DFT results

r2SCAN meta-GGA predicts that the (10-12) surface of CaMg2N2 (space group P-3m1) (ending in N over Mg) has a surface energy of 1.4 J/m2. DFT (PBEsol) predicts that BaRuP (space group P4/nmm) has an energy of formation of -0.9 eV/atom. r2SCAN+rVV10 gives GeSiS₃ (space group P-1, no. 2) a net moment of 0.0 μB/atom. r2SCAN with HSE06 band edges gives Re in contact with BAs(001) (remark: this method failed a lab check: a barrier's change between two contacts on one III–V crystal; this method failed a lab check: a barrier's change between two nitrides or other such compounds on Si or Ge) an electron barrier of 1.20 eV and a hole barrier of 0.559 eV. HSE06 hybrid DFT gives the (100) surface of Ta2WSi2 (space group P4/mbm) (13.1 Å film) (remark: doubtful: it includes the strain energy of another functional's geometry) a surface energy of 2.5 J/m2. r2SCAN+rVV10 gives ordered W₀.₂₅Mo₀.₇₅Se₀.₅S₁.₅ (space group P-6m2, no. 187) an electrons per atom (filled shells, W 5d) of 4.9, an electrons per atom (filled shells, Mo 4d) of 5.2, a band centre from the valence band top (filled shells, Mo 4d) of -3.48 eV, an electrons per atom (filled shells, Se 4p) of 4.2, a band centre from the valence band top (filled shells, Se 4p) of -3.39 eV and an electrons per atom (filled shells, S 3p) of 4.3. r2SCAN meta-GGA predicts that LiCa₂CoN₂ (lithium calcium cobalt nitride) (space group P4₂/mnm, no. 136) has an energy above hull of 0.0 meV/atom, a cohesive energy of 4.13 eV/atom and a density of 3.15 g/cm³. r2SCAN + SOC predicts that RbPt₂Se₃ (rubidium platinum selenide) (space group R-3m, no. 166) (remark: The undoped crystal's own electrons and holes change the coefficient by 10 μV/K or more up to 10¹⁹ per cm³ at 900 K, and the second set's often at heavier doping and lower temperature too. Those values, of which some even have their sign reversed, hang on the gap, and on giving electrons and holes the same relaxation time. r2SCAN usually makes a gap too narrow. HSE06 gives these bands a gap of 1.53 eV) has a undoped conductivity over relaxation time (a, 600 K) of 0.0011 ×10¹⁸ per Ω m s, a undoped conductivity over relaxation time (a, 900 K) of 0.047 ×10¹⁸ per Ω m s, a undoped conductivity over relaxation time (c, 600 K) of 0.00053 ×10¹⁸ per Ω m s and a undoped conductivity over relaxation time (c, 900 K) of 0.021 ×10¹⁸ per Ω m s. HSE06 + SOC predicts that mobile holes (h⁺) in Zn₂PtO₄ (zinc platinum oxide) (space group P4₃22, no. 95) has a Seebeck coefficient at 600 K (doping 1e+18 per cm³) of 765 μV/K, a Seebeck coefficient at 600 K (doping 1e+19 per cm³) of 567 μV/K, a Seebeck coefficient at 600 K (doping 1e+20 per cm³) of 369 μV/K and a Seebeck coefficient at 600 K (doping 1e+21 per cm³) of 180 μV/K. DFT (PBEsol) predicts that LiCd2GaS4 (space group I-42m) (-1.5% biaxial strain in the (001) plane) (remark: without LO-TO splitting) has a top optical phonon of 361 cm-1. r2SCAN meta-GGA predicts that MgZn2-type TbRe₂ has a volume of 19 Å³/atom. r2SCAN meta-GGA gives Zr6MnGe2 (space group P-62m) a bulk modulus of 109 GPa.